DFT results

Q: What does r2SCAN give for Cs3KPb4O6 [R3, No. 146]?
A: The density ρ is 6.206 g/cc, the mean distance to the closest neighbouring atom is 2.430 angstrom, the cell parameter a is 12.71 angstrom, the c-axis length is 7.824 angstrom, the average nearest-neighbor distance around K (CN = 6) is 2.976 angstrom and the average nearest-neighbor distance around Cs (CN = 6) is 3.164 angstrom.

Task: estimate the r2SCAN result for SnSeS [P3m1, No. 156].
Answer: density ρ 4.88 g/cc, signed distance to the hull of all other phases (positive above) 14 meV atom⁻¹ and cohesive energy per atom 3.36 eV/atom

Task: estimate the r2SCAN result for HgAsP [Pna21].
Answer: density ρ 6.76 g/cc and cohesive energy per atom 2.21 eV/atom

Q: What does HSE06+D3 give for C28H26Pb2 [P-1, No. 2]?
A: The density ρ is 2.134 g/cc, the mean distance to the closest neighbouring atom is 1.189 angstrom, the cell parameter a is 5.803 angstrom, the b-axis lattice constant is 6.798 angstrom, the c-axis length is 16.94 angstrom and the average Pb-site bond length (4 nearest neighbors) is 2.208 angstrom.

Q: What does r2SCAN give for Cd2Zn2Hg2S3Se3 [Cm, No. 8]?
A: The density ρ is 5.983 g/cc, the mean distance to the closest neighbouring atom is 2.467 angstrom, the cell parameter a is 18.12 angstrom, the b-axis lattice constant is 4.129 angstrom, the c-axis length is 8.314 angstrom and the cell angle beta (conventional cell) is 103.4 deg.

Q: What does r2SCAN+rVV10 give for SbSe2 [C2/m, No. 12]?
A: The density ρ is 5.62 g/cc, the signed distance to the hull of all other phases (positive above) is -2 meV atom⁻¹ and the cohesive energy per atom is 2.96 eV/atom.

Q: What does r2SCAN give for amorphous Co-P-Fe-Ta (25 at.% P, 16 at.% Fe and 15 at.% Ta, balance Co) (remark: a learned potential made the glass)?
A: The density ρ is 9.657 g/cc, the average number of nearest neighbors per atom is 11.815, the average nearest-neighbor bond length is 2.561 angstrom and the ΔE_f is -0.260 eV/atom.

Q: What does r2SCAN+rVV10 give for amorphous Hf-Ti-O (cation ratio Hf:Ti = 54:46) (remark: a learned potential made the glass)?
A: The density ρ is 7.067 g/cc, the Young's modulus E is 129.938 GPa, the mean cation coordination number is 6.060, the average nearest-neighbor bond length is 2.034 angstrom and the ΔE_f is -3.531 eV/atom.

Q: What does r2SCAN+rVV10 give for C6N4S2Cl2 [P21/c]?
A: The density ρ is 2.09 g/cc, the signed distance to the hull of all other phases (positive above) is 257 meV atom⁻¹ and the cohesive energy per atom is 5.13 eV/atom.

Task: estimate the r2SCAN result for Ta2Ti5 [I4/mmm].
Answer: density ρ 8.186 g/cc, mean distance to the closest neighbouring atom 2.817 angstrom, cell parameter a 3.357 angstrom, c-axis length 21.64 angstrom and average Ti-site bond length (8 nearest neighbors) 2.830 angstrom

Q: What does r2SCAN give for CsScReIr4As2 [P4/mmm, No. 123]?
A: The density ρ is 11.70 g/cc, the signed distance to the hull of all other phases (positive above) is 198 meV atom⁻¹, the cohesive energy per atom is 5.61 eV/atom and the density of states at the Fermi energy is 0.40 per eV per atom.

Q: What does r2SCAN give for CaGdAlO4 [I4mm, No. 107]?
A: The density ρ is 6.02 g/cc, the signed distance to the hull of all other phases (positive above) is 5 meV atom⁻¹ and the cohesive energy per atom is 6.48 eV/atom.

Task: estimate the r2SCAN result for Sr2MnSbO6 [I4/m].
Answer: density ρ 5.97 g/cc, signed distance to the hull of all other phases (positive above) -7 meV atom⁻¹ and cohesive energy per atom 5.13 eV/atom

Q: What does r2SCAN give for KNa2Pb3Mg3In3Se12 [I222, No. 23]?
A: The density ρ is 5.67 g/cc, the signed distance to the hull of all other phases (positive above) is 93 meV atom⁻¹ and the cohesive energy per atom is 3.22 eV/atom.

Task: estimate the r2SCAN result for SrCoAl [P4/nmm, No. 129].
Answer: density ρ 4.04 g/cc, signed distance to the hull of all other phases (positive above) 262 meV atom⁻¹, cohesive energy per atom 3.47 eV/atom and density of states at the Fermi energy 0.45 per eV per atom

Experiment gives FeO (wüstite, NaCl type, Fm-3m) a density of 5.7 g/cm³ (iron-deficient Fe1-xO).
Q: What does r2SCAN+U give for FeO [P42/mmc, No. 131]?
A: The density ρ is 4.90 g/cc and the signed distance to the hull of all other phases (positive above) is 65 meV atom⁻¹.

Q: What does r2SCAN give for Ni5O6 [C2/m, No. 12]?
A: The density ρ is 6.21 g/cc, the signed distance to the hull of all other phases (positive above) is 44 meV atom⁻¹ and the cohesive energy per atom is 4.77 eV/atom.

Task: estimate the r2SCAN result for NH4Ga4F12 [P3m1, No. 156].
Answer: density ρ 3.71 g/cc, signed distance to the hull of all other phases (positive above) 75 meV atom⁻¹, cohesive energy per atom 3.95 eV/atom and density of states at the Fermi energy 0.05 per eV per atom

When Sm3CuGeS7 (P63) is measured, the density is 5.382 g/cm³ (hexagonal, calculated from X-ray cell).
Task: estimate the r2SCAN result for Sm3CuGeS7 [P63, No. 173].
Answer: density ρ 5.27 g/cc and signed distance to the hull of all other phases (positive above) -44 meV atom⁻¹

Task: estimate the r2SCAN result for BeGa2S4 [I-4, No. 82].
Answer: density ρ 3.41 g/cc, signed distance to the hull of all other phases (positive above) 6 meV atom⁻¹ and cohesive energy per atom 3.97 eV/atom

Task: estimate the r2SCAN result for Cd2Zn2SeTe3 [P3m1, No. 156].
Answer: density ρ 5.596 g/cc, mean distance to the closest neighbouring atom 2.651 angstrom, cell parameter a 4.385 angstrom, c-axis length 14.57 angstrom and average Zn-site bond length (4 nearest neighbors) 2.624 angstrom

Q: What does r2SCAN+rVV10 give for Ca3BN3 [P4/mmm, No. 123]?
A: The density ρ is 2.85 g/cc, the signed distance to the hull of all other phases (positive above) is -61 meV atom⁻¹ and the cohesive energy per atom is 5.22 eV/atom.

Q: What does r2SCAN give for SrVNO2 [Ima2]?
A: The density ρ is 5.205 g/cc, the mean distance to the closest neighbouring atom is 1.967 angstrom, the cell parameter a is 5.339 angstrom, the b-axis lattice constant is 5.357 angstrom and the average V-site bond length (6 nearest neighbors) is 1.964 angstrom.

Task: estimate the r2SCAN+rVV10 result for amorphous Sb-Te (47 at.% Te, balance Sb) (remark: a learned potential made the glass).
Answer: density ρ 5.94 g/cc